| compound | symmetry | system | method | remark | result | experiment |
|---|---|---|---|---|---|---|
| K₂HgSiS₄ | #121 | - | HSE06 | - | volume per atom 28.2 Å³ per atom | - |
| Na6BaHg2 | P4/mmm | - | r2SCAN | - | orbital-resolved DOS at EF for Ba 5d (eV⁻¹ per Ba atom) 1.23; orbital-resolved DOS at EF for Hg 5d (eV⁻¹ per Hg atom) 0.010 | - |
| Na₂PmHoSe₄ | #10 | - | r²SCAN+rVV10 | 4f levels left out | energy above the convex hull 4 meV per atom; density ρ 5.44 g/cm^3 | - |
| Pu₂N₂Te | #139 | - | r2SCAN | - | Te 5s orbital occupancy per atom 1.6; centroid of the occupied Te 5s PDOS (EF = 0) -11.01 eV; Te 5p orbital occupancy per atom 4.2; centroid of the occupied Te 5p PDOS (EF = 0) -2.47 eV | - |
| CdI2-type magnesium dichloride | - | 300 K | r²SCAN+rVV10 | - | phonon frequency below which 50% of the heat is carried 86 1/cm; phonon frequency below which 90% of the heat is carried 175 1/cm | - |
| Hf₃O₃N₂ | #63 | S_N, at the defect's most favorable μ limit | r²SCAN with HSE06 band edges | - | energy of defect formation with the Fermi level at the gap centre 1.96 eV | - |
| Rb₃LaO₃ | #74 | - | r2SCAN | - | mh* along a 1.7 m0; effective mass of holes in the b direction 2.9 m0 | - |
| CoNiCuAl₂ | #156 | Pt_Cu, site fraction 1/6 | SCAN+rVV10 | doubtful: it includes the strain energy of another functional's geometry | substitution energy E_sub -1.34 eV | - |
| NbRh₃(100) (Pm3̄m) deposited on BaCu₂S₂(001) (Pnma) | - | - | r²SCAN+rVV10 with HSE06 band edges | this method failed a lab check: a barrier's change between two metals on one substrate | electron Schottky barrier 1.04 eV; hole Schottky barrier 0.994 eV | - |
| amorphous In₂O₃-WO₃-ZnO (molar ratio 47.1:29.4:23.5) | - | - | r2SCAN | a learned potential made the glass | ε(0) 18.906 | - |
| La₂OSe₂ | #62 | - | r²SCAN+rVV10 | - | m*_DOS (electrons) 0.69 m0; effective density of states in the conduction band at 300 K 1.4e+19 cm^-3; energy distance from the lowest conduction band to the next 0.00 eV; valence-band hole effective mass 0.98 m0; hole density-of-states effective mass 1.1 m0; 300 K effective density of valence-band states NV 2.8e+19 cm^-3 | - |
| amorphous SiO₂-Al₂O₃-Y₂O₃ (molar ratio 64.9:21.6:13.5) | - | - | r²SCAN+rVV10 | a learned potential made the glass | Cahill-Pohl minimum thermal conductivity at 300 K 1.1 W m-1 K-1; high-temperature limit of the Cahill-Pohl minimum thermal conductivity 1.2 W m-1 K-1; longitudinal acoustic (LA) sound velocity vLA 5.83 km/s; S-wave velocity 3.32 km/s | - |
| Li₂Pd | #166 | - | rev-vdW-DF2 | - | net magnetization 0.00 μ_B/atom | - |
| Ti₂InN MAX phase | - | - | r2SCAN | - | calculated energy band gap 0.00 eV | band gap 0 eV (Cr2AlC type, a metal, no gap) |
| BaCoIO₆ | #149 | - | r2SCAN | - | energy above the convex hull 0.0 meV per atom; cohesive energy 4.18 eV per atom; density ρ 5.39 g/cm^3; heat of formation with spin-orbit effects included -1.383 eV per atom | - |
| YAg₈ | #139 | - | r2SCAN | - | 400–700 nm absorption cross section per volume of a sphere in water in the small-particle limit 38 μm²/μm³; 700–1350 nm absorption cross section per volume of a sphere in water in the small-particle limit 2.8 μm²/μm³ | - |
| RbCaRhCl₆ | #149 | - | r²SCAN+rVV10 | - | formation energy -1.83 eV per atom | - |
| Cs₂Tl₂SnBr₆ | #12 | - | r²SCAN+rVV10 | - | principal EFG component Vzz at the Cs site 4.79 ×10²¹ V/m²; quadrupole asymmetry parameter for cesium 1; magnitude of the Cs quadrupole coupling constant 0.397 MHz; highest ν_NQR(Cs) 0.076 MHz; principal EFG component Vzz at the Tl site 5.97 ×10²¹ V/m²; quadrupole asymmetry parameter for thallium 0.02 | - |
| Ni₃InGa₂ | #191 | - | r2SCAN | metallic, and in good metals electrons carry most of the heat | κel at 300 K from the Wiedemann–Franz relation 82 W m-1 K-1; ratio of bulk modulus to shear modulus 1.89; vl 5.39 km/s; transverse speed of sound 3.00 km/s; average acoustic velocity 3.34 km/s; Debye temperature (ΘD) 406 K; theoretical minimum κL 1.1 W m-1 K-1 | - |
| Sr₃Al₂As₄ | #15 | - | HSE06 | - | calculated energy band gap 1.78 eV | - |
| ordered GaSb₀.₂₅As₀.₇₅ | #186 | - | PBEsol+D3(BJ) | doubtful: the gap is so narrow that the bands may be crossed or inverted | calculated energy band gap 0.08 eV | GaSb0.25As0.75 (alloy, F-43m): band gap 1.08 eV (film, 300 K, photoemission) |
| La₂Cu₂Ag | #65 | - | r2SCAN | - | shear modulus 17.1 GPa; Young's modulus E 46.7 GPa; Poisson ratio (ν) 0.37; density ρ 7.32 g/cm^3; bulk modulus B 57.3 GPa; universal elastic anisotropy index 0.34 | - |
| Fe₅OsAl₂ | #132 | - | r2SCAN | - | formation energy -0.17 eV per atom | - |
| La₂Pd₃Ge₄Si | #115 | - | r2SCAN | - | real dielectric function ε1(633 nm) -1.6; ε″(633 nm) 18 | - |